Computed values

Mg(VO)2(PO4)2 in P21/c, no. 14 was studied in hybrid DFT (HSE06), where its electronic permittivity equals 3.37, its refractive index equals 1.84, its birefringence equals 0.181, its reflectance below the gap equals 0.087 and its electronic polarisability equals 18.0 Å³ per formula unit.
Cs2PtF4Cl2 in I4/mmm, no. 139 (-2% uniaxial strain parallel to [001]) was studied in DFT (r2SCAN), where its mean transverse strain equals 0.275 %.
Within hybrid DFT (HSE06), Hg5CdS6 in P31m, no. 157 is found to have a volume of 25.9 Å³/atom.
MnPd2 in Pnma, no. 62 was studied in DFT (LDA) (remark: doubtful: it includes the strain energy of another functional's geometry), where its formation energy equals -0.11 eV/atom.
Sr2Cu2In2Se5S in Cm was studied in hybrid DFT (HSE06), where its calculated band gap equals 1.05 eV.
Within DFT (r2SCAN), V4Mn5Si in P4/mmm, no. 123 is found to have a nearest neighbours (Mn–Si) of 2.51 Å and a nearest neighbours (V–Mn) of 2.54 Å.
LaSn2 in Cmcm, no. 63 was studied in DFT (r2SCAN), where its states at Fermi level with spin-orbit coupling equals 0.55 per eV per atom.
CsBaSrO6I in R3 was studied in HSE06+BSE, where its binding energy of the lowest direct exciton equals 1.496 eV and its refractive index at 589 nm with excitons equals 1.873.
Within HSE06+SOC, n-type carriers in Ga3AsTe2Se in Cm, no. 8 is found to have a Seebeck coefficient at 300 K (doping 1e+18 per cm³) of -305 μV/K, a Seebeck coefficient at 300 K (doping 1e+19 per cm³) of -174 μV/K, a Seebeck coefficient at 300 K (doping 1e+20 per cm³) of -81 μV/K and a Seebeck coefficient at 300 K (doping 1e+21 per cm³) of -25 μV/K.
Sr3Pd2Au in Cmmm, no. 65 was studied in DFT (r2SCAN), where its resistivity times mean free path along worst axis equals 24.2 ×10⁻¹⁶ Ω m².
Within DFT (r2SCAN), TiTa2VC4 in R3m, no. 160 is found to have a density of states within about 0.2 eV of the Fermi level of 0.374 states/eV per atom.
K2UPuO6 in Fm-3m was studied in r2SCAN+U, where its other spins edge below the valence band top equals 0.94 eV and its other spins edge above the conduction band bottom equals 0.14 eV.
Within SevenNet-l3i5 (machine-learned potential), BaPtN in P42/mmc is found to have a formation energy of -0.71 eV/atom.
Sc3MgO in Pm-3m, no. 221 was studied in DFT (r2SCAN), where its highest phonon frequency equals 411 cm-1, its mean phonon frequency equals 240 cm-1, its Debye temperature of the mean phonon frequency equals 461 K, its widest phonon gap equals 32 cm-1, its zero point energy equals 44.7 meV/atom and its isochoric specific heat at 298 K equals 0.631 J/(g K).
Within DFT (r2SCAN), HfZr2Ni4Sb4 in I-42m, no. 121 (300 K) is found to have a lattice thermal conductivity of 7.8 W/(m K), an isotopically pure lattice thermal conductivity of 8.0 W/(m K), a lattice thermal conductivity in 100 nm grains of 4.5 W/(m K), a lattice thermal diffusivity of 4.0 mm²/s, an isochoric heat capacity of 1.95 MJ/(m³ K) and a heat capacity weighted anharmonic linewidth percent of frequency of 0.65.
Within hybrid DFT (HSE06), a disordered solid solution of HfTe1.519S0.481 in P-3m1, no. 164 is found to have a calculated band gap of 0.32 eV.
V3C in Pnma, no. 62 was studied in SevenNet-0 (machine-learned potential), where its lowest optical phonon at the zone centre (negative if imaginary) equals 88.35 cm⁻¹.
Within r2SCAN shifted to the HSE06 gap, K2CrO3(SO4) in P21/c, no. 14 is found to have an onset of direct absorption at 1 per μm of 4.07 eV, a calculated onset above band gap of 0.04 eV, an onset of direct absorption at 10 per μm of 4.55 eV, a direct absorption at 589 nm of 0.00 per μm and an efficiency of an ideal solar cell 0.5 μm thick by direct absorption of 0.0 %.
Within rVV10, ReMoS3Te in P3m1, no. 156 (at p = 6 GPa) is found to have a lowest optical phonon at the zone centre (negative if imaginary) of 36.91 cm⁻¹.
HgGeTe in P3m1, no. 156 was studied in HSE06+SOC, where its undoped conductivity over relaxation time (300 K) equals 310 ×10¹⁸ per Ω m s, its undoped conductivity over relaxation time (600 K) equals 310 ×10¹⁸ per Ω m s and its undoped conductivity over relaxation time (900 K) equals 310 ×10¹⁸ per Ω m s.
Within DFT (r2SCAN), Rb2PbZnO4 in I-4 is found to have a formation energy of -1.39 eV/atom.
Au3InGe in P21/m was studied in DFT (r2SCAN), where its interband ε2 (0.5 eV) equals 109, its interband ε2 (0.75 eV) equals 89, its interband ε2 (1 eV) equals 56, its interband ε2 (1.25 eV) equals 39, its interband ε2 (1.5 eV) equals 30 and its interband ε2 (2 eV) equals 21.
C17H21BrO in P21, no. 4 was studied in r2SCAN+rVV10, where its formation energy equals -0.11 eV/atom.
stannite Cu2MnSnSe4 in I-42m, no. 121 (ε_biax = +2% in the (001) plane) was studied in CHGNet 0.3.0 (machine-learned potential), where its lowest optical phonon at the zone centre (negative if imaginary) equals 36.86 cm⁻¹.
Ba3AgTa2O9 in C2/m was studied in DFT (r2SCAN), where its distance to the next valence band of its spin equals 0.05 eV.
Within DFT (r2SCAN), Sc on Hf's site next to Sc on Hf's site in monoclinic HfO2 in P21/c is found to have a transition level above valence band (0/-2) of 0.41 eV.
Within r2SCAN+SOC, Zn2PI in I-42d, no. 122 is found to have a valence split off energy of 0.42 eV, a valence spin splitting of 0.00 meV and a conduction spin splitting of 0.00 meV.
ScMg2TiCu4 in P4/mmm was studied in DFT (r2SCAN), where its plasma frequency equals 4.51 eV, its rms Fermi velocity equals 4.21 ×10⁵ m/s, its resistivity times mean free path equals 11.3 ×10⁻¹⁶ Ω m², its lowest plasma frequency equals 4.46 eV, its highest plasma frequency equals 4.60 eV and its resistivity times mean free path along best axis equals 10.7 ×10⁻¹⁶ Ω m².
Li7OsO6 in P1, no. 1 was studied in r2SCAN shifted to the HSE06 gap, where its refractive index at 589 nm (at 18° from b) equals 1.98, its refractive index at 589 nm (at 17° from c) equals 2.01 and its refractive index at 589 nm (at 46° from a) equals 2.06.
Within DFT (r2SCAN), TiWIr6 in P-6m2, no. 187 is found to have a colour CIELAB (L*) of 81, a colour CIELAB (a*) of 0.00, a colour CIELAB (b*) of -4 and a colour CIELAB (C*) of 4.
Within r2SCAN+rVV10, SrTeS3 in Pna21, no. 33 is found to have a shear modulus of 14.2 GPa, a Young's modulus of 37.2 GPa, a Poisson ratio of 0.31, a density of 3.88 g/cm³, a hydrostatic bulk modulus of 31.7 GPa and a universal anisotropy index of 0.60.
Within r2SCAN+SOC, V5MnRu2 in I4/mmm, no. 139 is found to have a magnetic anisotropy constant of -0.089 MJ/m³ and a magnetic anisotropy energy of -0.0096 meV per magnetic atom.